Formula  Symmetry  Functional  Cell volume (12 atoms) [Å³]
KReH2Cl8  P-1  r2SCAN+rVV10  272.5